DFT results

| Compound | Symmetry | Method | Result |
|---|---|---|---|
| VPd8Al2 | C2/m, #12 | DFT-r2SCAN | energy above the convex hull 40 meV atom⁻¹; cohesive energy of the solid 4.59 eV/atom; density of states at the Fermi energy 0.44 per eV per atom; γ_bare 11.3 mJ/(mol K²); crystal density 9.90 g/cm³ |
| MnRuSn4 | I422, #97 | DFT-r2SCAN | energy above the convex hull 40 meV atom⁻¹; cohesive energy of the solid 3.83 eV/atom; density of states at the Fermi energy 0.44 per eV per atom; γ_bare 6.18 mJ/(mol K²); crystal density 8.71 g/cm³; E_form (SOC) -0.065 eV/atom |
| Sr2Pd4GeSb3 | P-4m2, #115 | DFT-r2SCAN | energy above the convex hull 6 meV atom⁻¹; cohesive energy of the solid 3.95 eV/atom; density of states at the Fermi energy 0.52 per eV per atom; γ_bare 12.4 mJ/(mol K²); crystal density 7.66 g/cm³; E_form (SOC) -0.794 eV/atom |
| La2V2N3 | C2/m, #12 | DFT-r2SCAN | energy above the convex hull 75 meV atom⁻¹; cohesive energy of the solid 5.78 eV/atom; density of states at the Fermi energy 0.49 per eV per atom; γ_bare 8.05 mJ/(mol K²); crystal density 6.81 g/cm³ |
| Gd2Zn6Ge3 | P-62m, #189 | DFT-r2SCAN | energy above the convex hull 0.0 meV atom⁻¹; cohesive energy of the solid 3.03 eV/atom; density of states at the Fermi energy 0.14 per eV per atom; γ_bare 3.6 mJ/(mol K²); crystal density 7.76 g/cm³ |
| Na2PuZr2Se6 | C2/m, #12 | r²SCAN+rVV10 | energy above the convex hull 31 meV atom⁻¹; cohesive energy of the solid 4.72 eV/atom; density of states at the Fermi energy 0.36 per eV per atom; γ_bare 9.2 mJ/(mol K²); crystal density 5.58 g/cm³; E_form (SOC) -1.611 eV/atom |
| Rb7Au5H2 | Immm, #71 | DFT-r2SCAN | energy above the convex hull 53 meV atom⁻¹; cohesive energy of the solid 2.18 eV/atom; density of states at the Fermi energy 0.31 per eV per atom; γ_bare 10.1 mJ/(mol K²); crystal density 5.72 g/cm³; E_form (SOC) -0.225 eV/atom |
| Ce5Ir4 | Pnma, #62 | DFT-r2SCAN | energy above the convex hull 9 meV atom⁻¹; cohesive energy of the solid 6.15 eV/atom; density of states at the Fermi energy 1.56 per eV per atom; γ_bare 33.12 mJ/(mol K²); crystal density 11.76 g/cm³; E_form (SOC) -0.762 eV/atom |
| BaPt6B2 | P6/mmm | DFT-r2SCAN | energy above the convex hull 0.0 meV atom⁻¹; cohesive energy of the solid 5.94 eV/atom; density of states at the Fermi energy 0.27 per eV per atom; γ_bare 5.67 mJ/(mol K²); crystal density 14.18 g/cm³; E_form (SOC) -0.509 eV/atom |
| Sr3MgRh2O9 | P-3m1, #164 | DFT-r2SCAN | energy above the convex hull 0.0 meV atom⁻¹; cohesive energy of the solid 4.99 eV/atom; density of states at the Fermi energy 0.21 per eV per atom; γ_bare 7.5 mJ/(mol K²); crystal density 5.81 g/cm³ |
| YSc2Sb | Cmcm, #63 | r²SCAN+rVV10 | energy above the convex hull 87 meV atom⁻¹; cohesive energy of the solid 4.58 eV/atom; density of states at the Fermi energy 0.85 per eV per atom; γ_bare 8.04 mJ/(mol K²); crystal density 4.82 g/cm³; E_form (SOC) -0.685 eV/atom |
| ZrAuAl | P63mc | DFT-r2SCAN | energy above the convex hull 0.0 meV atom⁻¹; cohesive energy of the solid 4.94 eV/atom; density of states at the Fermi energy 0.26 per eV per atom; γ_bare 1.83 mJ/(mol K²); crystal density 9.30 g/cm³; E_form (SOC) -0.739 eV/atom |
| MoFeRhPt | I-4m2, #119 | DFT-r2SCAN | energy above the convex hull 43 meV atom⁻¹; cohesive energy of the solid 5.60 eV/atom; density of states at the Fermi energy 0.53 per eV per atom; γ_bare 4.96 mJ/(mol K²); crystal density 13.22 g/cm³; E_form (SOC) -0.246 eV/atom |
| Co3Si2 | P-3m1 | DFT-r2SCAN | energy above the convex hull 103 meV atom⁻¹; cohesive energy of the solid 4.98 eV/atom; density of states at the Fermi energy 0.34 per eV per atom; γ_bare 4.00 mJ/(mol K²); crystal density 6.88 g/cm³ |
| Ra2AmOsO6 | Fm-3m, #225 | DFT-r2SCAN | energy above the convex hull 0.0 meV atom⁻¹; cohesive energy of the solid 5.56 eV/atom; density of states at the Fermi energy 0.05 per eV per atom; γ_bare 1.2 mJ/(mol K²); crystal density 10.42 g/cm³; E_form (SOC) -2.544 eV/atom |
| Sc4CoNi2Au | R-3m | DFT-r2SCAN | energy above the convex hull 31 meV atom⁻¹; cohesive energy of the solid 4.70 eV/atom; density of states at the Fermi energy 0.52 per eV per atom; γ_bare 9.84 mJ/(mol K²); crystal density 6.87 g/cm³; E_form (SOC) -0.515 eV/atom |
| BaLa4Al5 | P4/mmm, #123 | DFT-r2SCAN | energy above the convex hull 133 meV atom⁻¹; cohesive energy of the solid 3.88 eV/atom; density of states at the Fermi energy 0.42 per eV per atom; γ_bare 9.9 mJ/(mol K²); crystal density 4.71 g/cm³ |
| Pd2AgAu | R3m, #160 | DFT-r2SCAN | energy above the convex hull 55 meV atom⁻¹; cohesive energy of the solid 3.67 eV/atom; density of states at the Fermi energy 0.70 per eV per atom; γ_bare 6.60 mJ/(mol K²); crystal density 13.35 g/cm³; E_form (SOC) -0.054 eV/atom |
| YV2Ru2 | I4/mmm, #139 | DFT-r2SCAN | energy above the convex hull 74 meV atom⁻¹; cohesive energy of the solid 5.50 eV/atom; density of states at the Fermi energy 0.72 per eV per atom; γ_bare 8.50 mJ/(mol K²); crystal density 7.42 g/cm³ |
| Mg2Pd2Au | C2/m, #12 | DFT-r2SCAN | energy above the convex hull 81 meV atom⁻¹; cohesive energy of the solid 3.57 eV/atom; density of states at the Fermi energy 0.32 per eV per atom; γ_bare 3.80 mJ/(mol K²); crystal density 9.37 g/cm³; E_form (SOC) -0.565 eV/atom |
| MoRh3Ga2 | P4/mmm, #123 | DFT-r2SCAN | energy above the convex hull 16 meV atom⁻¹; cohesive energy of the solid 5.14 eV/atom; density of states at the Fermi energy 0.48 per eV per atom; γ_bare 6.78 mJ/(mol K²); crystal density 10.89 g/cm³ |
| Sr4Rh2Zn3 | C2/m, #12 | DFT-r2SCAN | energy above the convex hull 36 meV atom⁻¹; cohesive energy of the solid 2.82 eV/atom; density of states at the Fermi energy 0.56 per eV per atom; γ_bare 11.97 mJ/(mol K²); crystal density 5.17 g/cm³ |
| Ti6VNi5 | P2/m | DFT-r2SCAN | energy above the convex hull 49 meV atom⁻¹; cohesive energy of the solid 4.96 eV/atom; density of states at the Fermi energy 0.81 per eV per atom; γ_bare 22.9 mJ/(mol K²); crystal density 6.37 g/cm³ |
| MgRuSn | Imma | DFT-r2SCAN | energy above the convex hull 55 meV atom⁻¹; cohesive energy of the solid 3.92 eV/atom; density of states at the Fermi energy 0.41 per eV per atom; γ_bare 2.88 mJ/(mol K²); crystal density 6.71 g/cm³; E_form (SOC) -0.160 eV/atom |
| CeNiZn2 | Cmcm, #63 | DFT-r2SCAN | energy above the convex hull 0.0 meV atom⁻¹; cohesive energy of the solid 3.29 eV/atom; density of states at the Fermi energy 0.87 per eV per atom; γ_bare 8.20 mJ/(mol K²); crystal density 7.88 g/cm³ |
| Ti5Si2Bi2 | Cmce, #64 | DFT-r2SCAN | energy above the convex hull 38 meV atom⁻¹; cohesive energy of the solid 4.70 eV/atom; density of states at the Fermi energy 0.75 per eV per atom; γ_bare 15.93 mJ/(mol K²); crystal density 7.21 g/cm³; E_form (SOC) -0.534 eV/atom |
| Ca2MgCu3As4 | P-4m2, #115 | DFT-r2SCAN | energy above the convex hull 58 meV atom⁻¹; cohesive energy of the solid 3.57 eV/atom; density of states at the Fermi energy 0.13 per eV per atom; γ_bare 3.1 mJ/(mol K²); crystal density 5.29 g/cm³ |
| MnFeSn4 | I4/mcm, #140 | DFT-r2SCAN | energy above the convex hull 93 meV atom⁻¹; cohesive energy of the solid 3.41 eV/atom; density of states at the Fermi energy 0.27 per eV per atom; γ_bare 3.78 mJ/(mol K²); crystal density 7.88 g/cm³; E_form (SOC) 0.079 eV/atom |
| Ca3Pt8Ge | R3m | DFT-r2SCAN | energy above the convex hull 76 meV atom⁻¹; cohesive energy of the solid 5.44 eV/atom; density of states at the Fermi energy 0.59 per eV per atom; γ_bare 16.6 mJ/(mol K²); crystal density 12.99 g/cm³; E_form (SOC) -0.776 eV/atom |
| Ni5Si | P-62m | DFT-r2SCAN | energy above the convex hull 49 meV atom⁻¹; cohesive energy of the solid 4.90 eV/atom; density of states at the Fermi energy 0.95 per eV per atom; γ_bare 13.44 mJ/(mol K²); crystal density 8.55 g/cm³ |
| Sr6Mg2N | Fm-3m | DFT-r2SCAN | energy above the convex hull 7 meV atom⁻¹; cohesive energy of the solid 2.37 eV/atom; density of states at the Fermi energy 0.79 per eV per atom; γ_bare 16.74 mJ/(mol K²); crystal density 2.89 g/cm³ |
| MnRhAs | P-62m | DFT-r2SCAN | energy above the convex hull 0.0 meV atom⁻¹; cohesive energy of the solid 4.36 eV/atom; density of states at the Fermi energy 0.54 per eV per atom; γ_bare 3.81 mJ/(mol K²); crystal density 8.58 g/cm³ |